Simulation summary

compound; symmetry; observed; theory; result
orthorhombic SrAgGa₂Si; Imm2; -; DFT (r2SCAN); "energy above the convex hull 22 meV/atom; cohesive energy per atom 3.38 eV atom⁻¹; DOS at the Fermi level 0.22 per eV per atom; bare electronic specific heat coefficient γ 2.60 mJ/(mol K²); D_calc 5.88 g/cm³"
Th6Mn23-type Lu₆Fe₂₃; -; -; DFT (r2SCAN); "energy above the convex hull 0.0 meV/atom; cohesive energy per atom 4.67 eV atom⁻¹; DOS at the Fermi level 0.33 per eV per atom; bare electronic specific heat coefficient γ 22.6 mJ/(mol K²); D_calc 9.12 g/cm³"
hexagonal Y₃PtIn₃Ge₂; P6̄2m; -; DFT (r2SCAN); "energy above the convex hull 12 meV/atom; cohesive energy per atom 4.52 eV atom⁻¹; DOS at the Fermi level 0.45 per eV per atom; bare electronic specific heat coefficient γ 9.45 mJ/(mol K²); D_calc 7.90 g/cm³; DFT+SOC formation energy -0.850 eV atom⁻¹"
trigonal YbAl₂Ge₂; P3̄m1; -; DFT (r2SCAN); "energy above the convex hull 0.0 meV/atom; cohesive energy per atom 3.89 eV atom⁻¹; DOS at the Fermi level 0.36 per eV per atom; bare electronic specific heat coefficient γ 4.20 mJ/(mol K²); D_calc 5.94 g/cm³; DFT+SOC formation energy -0.497 eV atom⁻¹"
hexagonal UPdIn; P6̄2m; Sommerfeld coefficient = 279.9 mJ/(mol K²) (ZrNiAl type, magnetic 5f part of C/T at 1.5 K, ThPdIn subtracted); DFT (r2SCAN); "energy above the convex hull 0.0 meV/atom; cohesive energy per atom 4.47 eV atom⁻¹; DOS at the Fermi level 0.73 per eV per atom; bare electronic specific heat coefficient γ 5.13 mJ/(mol K²); D_calc 11.3 g/cm³; DFT+SOC formation energy -0.475 eV atom⁻¹"
rhombohedral MgRh₂Bi₄; R3̄m; -; r²SCAN+rVV10; "energy above the convex hull 54 meV/atom; cohesive energy per atom 3.59 eV atom⁻¹; DOS at the Fermi level 0.45 per eV per atom; bare electronic specific heat coefficient γ 7.35 mJ/(mol K²); D_calc 10.51 g/cm³; DFT+SOC formation energy -0.168 eV atom⁻¹"
rhombohedral Cs₂MnCr₃F₁₂; R3̄m; -; r²SCAN+U; "energy above the convex hull 0.0 meV/atom; DOS at the Fermi level 0.24 per eV per atom; bare electronic specific heat coefficient γ 9.9 mJ/(mol K²); D_calc 4.04 g/cm³"
CaYPt; P-62m; -; DFT (r2SCAN); "energy above the convex hull 71 meV/atom; cohesive energy per atom 4.82 eV atom⁻¹; DOS at the Fermi level 1.04 per eV per atom; bare electronic specific heat coefficient γ 7.35 mJ/(mol K²); D_calc 6.98 g/cm³; DFT+SOC formation energy -0.841 eV atom⁻¹"